DFT results

| Compound | Space group | System | Theory | Result |
|---|---|---|---|---|
| Y2Fe4AlSi3 | Amm2, orthorhombic | double counting: fixed, bands: pbesol, kelvin: 600 | PBEsol+DMFT at 600 K with a fixed double counting | magnetic-ion share of the DMFT DOS at the gap edge where that share is smaller (0 if gapless or if a wide band sets the gap) 0.00 % |
| Ca2La6YNi3N9 | C2/m, monoclinic | double counting: fixed, bands: pbesol, kelvin: 600 | PBEsol+DMFT at 600 K with a fixed double counting | magnetic-ion share of the DMFT DOS at the gap edge where that share is smaller (0 if gapless or if a wide band sets the gap) 0.00 % |
| L10 titanium aluminide | - | - | PBEsol+DMFT at 600 K with a fixed double counting | magnetic-ion share of the DMFT DOS at the gap edge where that share is smaller (0 if gapless or if a wide band sets the gap) 0.00 % |
| Nb2NiPd9 | I4/mmm, tetragonal | u: 6.7, double counting: fixed, bands: r2scan, kelvin: 600 | r²SCAN+DMFT at 600 K with U = 6.7 eV and a fixed double counting | magnetic-ion share of the DMFT DOS at the gap edge where that share is smaller (0 if gapless or if a wide band sets the gap) 0.00 % |
| Fe4AlGe | C2/m, monoclinic | - | PBEsol+DMFT at 600 K with a fixed double counting | magnetic-ion share of the DMFT DOS at the gap edge where that share is smaller (0 if gapless or if a wide band sets the gap) 0.00 %; DMFT lasting moment m averaged over the Fe sites 1.76 μB |
| Co3NiIr5Pt | Pm, monoclinic | double counting: fixed, bands: pbesol, kelvin: 600 | PBEsol+DMFT at 600 K with a fixed double counting | magnetic-ion share of the DMFT DOS at the gap edge where that share is smaller (0 if gapless or if a wide band sets the gap) 0.00 % |
| CoTi2S4 | C2/m | - | PBEsol+DMFT at 600 K with a fixed double counting | magnetic-ion share of the DMFT DOS at the gap edge where that share is smaller (0 if gapless or if a wide band sets the gap) 0.00 % |
| Ta2Cr4SiC4P | Pmma, orthorhombic | double counting: fixed, bands: r2scan, kelvin: 600 | r²SCAN+DMFT at 600 K with a fixed double counting | magnetic-ion share of the DMFT DOS at the gap edge where that share is smaller (0 if gapless or if a wide band sets the gap) 0.00 % |
| TiNb2C3 | Immm, orthorhombic | - | r²SCAN+DMFT at 600 K with a fixed double counting | magnetic-ion share of the DMFT DOS at the gap edge where that share is smaller (0 if gapless or if a wide band sets the gap) 0.00 % |
| Ti2VO6 | P2_1, monoclinic | double counting: following, kelvin: 600 | PBEsol+DMFT at 600 K | magnetic-ion share of the DMFT DOS at the gap edge where that share is smaller (0 if gapless or if a wide band sets the gap) 76 % |
| Fe6In7GaO21 | P6_3/m, hexagonal | double counting: following, kelvin: 600 | PBEsol+DMFT at 600 K | magnetic-ion share of the DMFT DOS at the gap edge where that share is smaller (0 if gapless or if a wide band sets the gap) 0.00 % |
| Y2Fe2GaGe3 | Amm2, orthorhombic | double counting: fixed, bands: r2scan, kelvin: 600 | r²SCAN+DMFT at 600 K with a fixed double counting | magnetic-ion share of the DMFT DOS at the gap edge where that share is smaller (0 if gapless or if a wide band sets the gap) 0.00 % |
| beta-MnO2 | P42/mnm | double counting: following, bands: pbesol, kelvin: 600 | PBEsol+DMFT at 600 K with no U on the anions | magnetic-ion share of the DMFT DOS at the gap edge where that share is smaller (0 if gapless or if a wide band sets the gap) 52 % |
| Th4ScCoPd14 | C2/m, monoclinic | double counting: fixed, bands: pbesol, kelvin: 600 | PBEsol+DMFT at 600 K with a fixed double counting | magnetic-ion share of the DMFT DOS at the gap edge where that share is smaller (0 if gapless or if a wide band sets the gap) 0.00 % |
| CaTi2O4 | Cmcm | double counting: following, bands: pbesol, kelvin: 600 | PBEsol+DMFT at 600 K with no U on the anions | magnetic-ion share of the DMFT DOS at the gap edge where that share is smaller (0 if gapless or if a wide band sets the gap) 0.00 % |
| RbTc4O8 | I4/m, tetragonal | double counting: following, bands: r2scan, kelvin: 600 | r²SCAN+DMFT at 600 K | magnetic-ion share of the DMFT DOS at the gap edge where that share is smaller (0 if gapless or if a wide band sets the gap) 0.00 % |